Computed values

hexagonal Fe2P | RPBE | polycrystalline shear modulus G: 93.8 GPa | Young's modulus (isotropic average): 244 GPa | Poisson's ratio of a randomly oriented polycrystal: 0.303 | C11: 334 GPa | C12: 142 GPa | C13: 153 GPa
MnNiRuSn (space group F-43m) | r2SCAN | DOS at EF with SOC: 0.28 per eV per atom
ordered In0.5Ga0.5Se0.5S0.5 (space group P-3m1) | r2SCAN+rVV10 | energy above hull (E_hull): 41 meV atom⁻¹ | atomisation energy per atom: 3.54 eV atom⁻¹ | density: 4.81 g/cm³
Al2Fe3Ti (space group P4/mmm) | HSE06 | calculated electronic band gap: 0.00 eV
P3Tc (space group Pnma) | r2SCAN | hole polaron coupling constant (Froehlich alpha): 0.358 | polaronic binding energy of a hole: 16 meV | average ħω_LO: 44 meV
AsAuCaSr (space group F-43m) | evGW0@r2SCAN | calculated min. direct gap: 0.820 eV
S3Sc2 (space group Fddd), substitutional phosphorus impurity at the sulfur site (PS), Wyck. 32h, x/a = 0.12, y/b = 0.37, z/c = 0.21 | r2SCAN with HSE06 band edges (remark: further charges may be stable) | ZPL energy for electron capture by the 0 charge state: 1.21 eV | Franck-Condon shift dFC for capture of an electron by a center of charge 0: 0.47 eV | average phonon energy ⟨ħω⟩ for electron trapping at a defect of charge 0: 34 meV | Huang–Rhys factor S (lower bound, electron capture, q = 0): 13.6 | classical barrier height Eb for radiationless electron capture at defect charge 0: 0.29 eV | PL peak position for radiative electron capture by the 0 charge state: 0.74 eV
tetragonal BaTiO3(100)/monoclinic BiS2(10-1) junction | r2SCAN+rVV10 | work of separation W_sep: 0.90 J/m² | minimum atom–atom distance between film and substrate: 2.24 Å | dipole potential step across the interface: -0.69 eV
Y2GeO5 (space group C2/c), neutral O vacancy, site 8f at 0.08 0.5 0.13, O-rich | r2SCAN | E_f (unrelaxed): 5.01 eV | net moment change: 0.0 Bohr magnetons
Zr3Cu (space group P4/mmm) | HISS | lowest zone-center optical phonon frequency (negative if imaginary): 104.8 cm^-1
CoMgO8P2Sr (space group P-1) | HSE06 | highest Co on-site moment magnitude within atom-centered spheres: 2.58 Bohr magnetons
Mg5Pt6Ti (space group Immm) | r2SCAN | 44 component of the elastic stiffness tensor in Voigt notation: 87.5 GPa | 55 component of the elastic stiffness tensor in Voigt notation: 89.6 GPa | 66 component of the elastic stiffness tensor in Voigt notation: 82.1 GPa